Calculated properties

formula	symmetry	theory	remark	result
intermetallic Li2HfIn3	P4/mmm	DFT (PBEsol)	-	cell volume 114.2 Å³; number of formula units Z 1
magnesium gallium selenide MgGa2Se4	Fd-3m	DFT (PBEsol)	-	conventional cell volume 1271 Å³; number of formula units Z 8; volume per atom 22.69 Å³
scandium indium gallium nitride ScInGa2N4	P1	PET-MAD-S 1.6 (machine-learned potential)	-	volume of the conventional unit cell 209.9 Å³; number of formula units Z 2
lanthanum lutetium selenide LaLuSe3	P21/m	PBEsol+D3(BJ)	doubtful: it relaxed to a cell whose proportions differ from the given one's by over 8%	cell volume V (Z = 2) 263.1 Å³
tantalum tungsten boride Ta2WB6	R-3m	DFT (PBEsol)	-	cell volume (hexagonal axes) 240.8 Å³; number of atoms in the cell 27
barium niobium molybdenum phosphide Ba2NbMo3P4	P42/mcm	DFT (PBE)	-	cell volume 425.8 Å³; number of atoms in the cell 20; volume per atom 21.29 Å³
(SF3)(BF4)	I222	r2SCAN+rVV10	-	volume of the conventional unit cell 1396 Å³; number of atoms in the cell 72; volume per atom 19.39 Å³
silver zinc aluminum selenide AgZnAlSe3	Cc	HSE06 hybrid DFT	-	volume of the unit cell 583.2 Å³; number of atoms in the cell 24
scandium cobalt iridium boride Sc2CoIr5B2	P4/mbm	r2SCAN meta-GGA	-	volume of the conventional unit cell 263.8 Å³; number of formula units Z 2
c-Zr3N4	I-43d	DFT (PBEsol)	-	unit cell volume 301.5 Å³; number of atoms in the cell 28
ordered In0.25Al0.75As	P-43m	HSE06 hybrid DFT	-	conventional cell volume 193.3 Å³; number of atoms in the cell 8; volume per atom 24.16 Å³
thallium scandium fluoride TlScF4	P4/mmm	DFT (PBEsol)	-	unit-cell volume (6 atoms) 105.6 Å³
KMgTiBr6	Cc	r2SCAN+U+rVV10	-	cell volume V 1124 Å³; number of formula units Z 4
praseodymium uranium phosphide PrUP2	P4/mmm	r2SCAN meta-GGA	-	unit cell volume 99.92 Å³; number of atoms in the cell 4
tantalum chromium oxide Ta3CrO8	Immm	DFT (PBE)	-	unit cell volume 277.7 Å³; number of formula units Z 2; volume per atom 11.57 Å³
ordered IrGe0.25Si0.75	Pm	DFT (PBE)	-	unit cell volume 118.6 Å³; number of atoms in the cell 8; volume per atom 14.82 Å³
titanium nickel silicide TiNiSi4	C2/m	HSE06 hybrid DFT	-	conventional cell volume 173.5 Å³; number of formula units Z 2
AgCuSe2	C2/m	r2SCAN meta-GGA	-	cell volume V 165.4 Å³; number of formula units Z 2
intermetallic MnCo5	P-62m	r2SCAN meta-GGA	-	unit cell volume 67.50 Å³; number of atoms in the cell 6; volume per atom 11.25 Å³
lithium lanthanum manganese selenide LiLa2MnSe5	Cmc21	r2SCAN meta-GGA	-	unit cell volume (36 atoms) 856.4 Å³
chromium rhenium oxide Cr2Re2O9	Fdd2	PBE+U	-	cell volume V 1285 Å³; number of formula units Z 8; volume per atom 12.36 Å³
Ga2GeS	I-42d	MACE-MPA-0 (machine-learned potential)	-	conventional cell volume 364.6 Å³; number of atoms in the cell 16
indium gallium aluminum antimonide In2GaAlSb4	P3m1	DFT (PBEsol)	-	unit-cell volume 253.6 Å³; number of formula units Z 1; volume per atom 31.70 Å³
cadmium mercury telluride Cd2HgTe3	C222	Stillinger-Weber (force field)	-	unit cell volume (24 atoms) 813.3 Å³
barium uranium silver sulfide Ba2UAg2S5	C2/m	PET-OMat-S+D3(BJ) (machine-learned potential)	-	unit cell volume (Z = 2) 495.0 Å³
barium strontium titanium oxide Ba2SrTi3O9	Pmm2	SevenNet-0 (machine-learned potential)	-	cell volume V 197.8 Å³; number of atoms in the cell 15
NaCdSb	F-43m	r2SCAN meta-GGA	-	unit cell volume (12 atoms) 322.2 Å³
PtCoGeSi	Pm	DFT (PBEsol)	-	unit cell volume (Z = 2) 109.6 Å³; volume per atom 13.70 Å³
Ta	Im-3m	EAM (force field)	-	unit-cell volume 36.07 Å³; number of atoms in the cell 2
silver zirconium fluoride Ag3ZrF7	Cm	r2SCAN meta-GGA	-	cell volume V (Z = 2) 319.6 Å³
intermetallic V2Ru3Zn	P4/mmm	BEEF-vdW	-	conventional cell volume (6 atoms) 82.65 Å³; volume per atom 13.77 Å³
Ca2TiGeAs4	I-4	DFT (PBEsol)	-	volume of the conventional unit cell 390.2 Å³; number of atoms in the cell 16